Simulation summary

YbZnGaAl2 (I4mm) by r2SCAN -> average volume per atom 18.6 Å3/atom
trigonal strontium zirconium iron oxide Sr3ZrFe2O9 (P-3m1), neutral O-site vacancy (VO) (next to 1 Fe and 1 Zr), 45-atom host supercell by HSE12s -> total spin magnetic moment of the cell 26 μ_B, largest atomic spin magnetic moment 4.140 μ_B
orthorhombic intermetallic MnCo (Pmma), external pressure of 2 GPa by HSE06 -> average volume per atom 9.8 Å3/atom
(10-10)-oriented δ-Pd2Al3 surface, 7.3 Å thick film by r2SCAN -> surface formation energy 1.91 J/m2
monoclinic strontium titanium tin oxide Sr4TiSnO8 (C2/m) by rigid-ion Morse (force field) (remark: doubtful) -> average volume per atom 14.4 Å3/atom
monoclinic Sr3EuN2Cl2 (Cm) by r2SCAN -> Bader partial charge averaged over Sr sites 1.44 e, Bader partial charge averaged over Eu sites 1.39 e, Bader partial charge averaged over N sites -1.98 e, Bader partial charge averaged over Cl sites -0.87 e
monoclinic La(NO3)3 (P21/c) by HSE06 -> calculated bandgap energy 5.31 eV
RbCr2F7 (P2/m) by r2SCAN+U -> electron effective mass along the b axis 0.63 m_e, electron effective mass along the a axis 14 m_e
tetragonal CsBrF (I4/mmm) by r2SCAN+rVV10 -> in-plane (ab) hole effective mass 2.1 m_e
inverse spinel Mg2SnO4 (Imma), at 600 kelvin by r2SCAN -> Λ_median of heat-carrying phonons 46 nm, thermal-conductivity-weighted median phonon group velocity 3.9 km s⁻¹, median relaxation time τ of the heat carriers 11 ps
(001)-oriented triclinic potassium lead oxide K2PbO2 surface (P-1), top layer K, then Pb, from the bulk band edges by HSE06 -> surface EA 0.58 eV
trigonal MoBS3 (P-3m1) by r2SCAN+rVV10 -> magnetic moment per atom 0.00 Bohr magnetons per atom
rhombohedral calcium manganese selenide CaMnSe2 (R-3m) by r2SCAN -> average volume per atom 23.0 Å3/atom
SrCa3Cu4 (P3m1), +1% uniaxial strain along [1-100] by r2SCAN -> density of states within about 0.2 eV of the Fermi energy 0.517 states/eV per atom, E_strained − E_unstrained 0.453 meV per atom, uniaxial normal stress (compression negative) 0.532 GPa
triclinic Na4SeO5 (P-1) by r2SCAN -> shear modulus of elasticity 36.5 GPa, elastic modulus 89.2 GPa, lateral contraction ratio ν 0.22, density 3.45 g/cm³, hydrostatic bulk modulus 53.4 GPa, universal anisotropy index (5G_V/G_R + K_V/K_R − 6) 0.42
GaI (Cmcm) by HSE06 with spin-orbit coupling -> calculated bandgap energy 1.99 eV